[DFT (r2SCAN)] MgCd2Zn4O7 in Cm, +1% biaxial strain in the (001) plane: min. optical phonon freq. at Γ (imag. as negative) = 54.90 1/cm
[PET-OMat-S (machine-learned potential)] Eu3MgPt4 in P4/mmm: min. optical phonon freq. at Γ (imag. as negative) = 36.47 1/cm
[HSEsol] LaScPt2Zn in I-4m2, +1.5% biaxial strain in the (001) plane: min. optical phonon freq. at Γ (imag. as negative) = 72.45 1/cm
[Stillinger-Weber (force field)] CdHg2Zn3Te6 in P3m1: min. optical phonon freq. at Γ (imag. as negative) = 22.36 1/cm
[rVV10] 3R-TaSe2 in R3m: min. optical phonon freq. at Γ (imag. as negative) = 128.7 1/cm
[HSEsol] Rb4MgP2 in R-3m, on the lattice of Rb4CdP2: min. optical phonon freq. at Γ (imag. as negative) = 38.36 1/cm
[hybrid DFT (HSE06)] PbSnS3 in C2/m, on the lattice of BaSnS3: min. optical phonon freq. at Γ (imag. as negative) = -46.43 1/cm
[DFT-PBEsol] La2SH4 in R-3m, on the lattice of Ac2SH4: min. optical phonon freq. at Γ (imag. as negative) = 71.91 1/cm, ⟨ε∞⟩ = 7.016, mean long-wavelength refractive index = 2.649, optical anisotropy Δn (ne − no) = -0.094